Calculated properties

AgCuIn<sub>2</sub>Se<sub>4</sub> (No. 82), (110) surface, top layer CuInSe<sub>2</sub>, then Se, from the bulk band edges by r2SCAN+rVV10 -> surface ionization energy 5.28 eV
LaBiO<sub>4</sub> (No. 15), (010) surface, top layer 2 O, then La, from the bulk band edges by r²SCAN -> surface ionization energy 7.39 eV
Sr2YNbO6 (P21/c), (010) surface, ending in O over O and SrO, from the bulk band edges by r²SCAN -> surface ionization energy 6.38 eV
ZnTeMoO6 (P21212), sheet, 2 layers by rVV10 -> surface ionization energy 8.09 eV
cubic potassium hexabromostannate (No. 225), (311) surface, top layer Br (out of KBr<sub>3</sub>), then KBr<sub>2</sub> (out of KBr<sub>3</sub>) and Sn, from the bulk band edges by r2SCAN+rVV10 -> surface ionization energy 6.87 eV
Cs<sub>2</sub>LiIrBr<sub>6</sub> (No. 164), (11-20) surface, 11.2 Å film by GGA-PBEsol -> surface ionization energy 5.10 eV
α-zinc pyrovanadate (No. 15), (111) surface, top layer O, then O, O and ZnV<sub>2</sub>O, from the bulk band edges by r²SCAN -> surface ionization energy 8.37 eV
Cs<sub>5</sub>H<sub>4</sub>Br (No. 12), (100) surface, 13.2 Å film by HSEsol -> surface ionization energy 3.60 eV
BaSrMgMoO<sub>6</sub> (No. 216), (110) surface by r²SCAN -> surface ionization energy 5.69 eV
sodium tetraiodoaluminate (NaAlI<sub>4</sub>) (No. 62), (100) surface, top layer 2 I, then Na, from the bulk band edges by r2SCAN+rVV10 -> surface ionization energy 6.46 eV
Sr<sub>3</sub>NiPtO<sub>6</sub> (No. 167), (01-12) surface, top layer O, then Sr, from the bulk band edges by HSE06 -> surface ionization energy 5.74 eV
Pb<sub>3</sub>SnS<sub>4</sub> (No. 166), (10-10) surface, 4.8 Å film by LDA -> surface ionization energy 5.06 eV
Be<sub>2</sub>SnSiP<sub>4</sub> (No. 82), (110) surface, top layer BeSnP<sub>2</sub>, then P, from the bulk band edges by r²SCAN -> surface ionization energy 5.39 eV
scandium oxychloride (ScOCl) (No. 59), ultrathin sheet, 1 layer by rVV10 -> surface ionization energy 8.40 eV
cryolite-type sodium aluminum hexahydride, (010) surface, top layer H, then H and NaH, from the bulk band edges by r²SCAN -> surface ionization energy 5.41 eV
lithium chloride (LiCl) (No. 194), (10-10) surface, 12.3 Å film by SCAN -> surface ionization energy 7.93 eV
orthorhombic La<sub>2</sub>TiO<sub>5</sub>, (210) surface by r2SCAN+U -> surface ionization energy 6.06 eV
hexagonal chromium disilicide, (0001) surface, top layer CrSi<sub>2</sub>, then CrSi<sub>2</sub>, from the bulk band edges by r²SCAN -> surface ionization energy 4.12 eV
CaBiS2Cl (C2/m), (100) surface, 19.7 Å film by BEEF-vdW -> surface ionization energy 5.60 eV
Sr2MgRhO6 (I4/m), (110) surface, ending in O over MgRhO2, from the bulk band edges by HSE06 -> surface ionization energy 6.70 eV
B-type gadolinium oxide, (20-1) surface, top layer O, then O and 2 Gd, from the bulk band edges by HSE06 -> surface ionization energy 6.97 eV
perovskite YGaO<sub>3</sub> (No. 62), (001) surface, top layer O, then 2 O and Y, from the bulk band edges by HSE06 -> surface ionization energy 6.91 eV
Ba<sub>2</sub>IrO<sub>5</sub> (No. 62), (001) surface, top layer Ba, then O, from the bulk band edges by r²SCAN -> surface ionization energy 3.47 eV
ZnTa<sub>2</sub>N<sub>4</sub> (No. 227), (100) surface by r²SCAN -> surface ionization energy 5.00 eV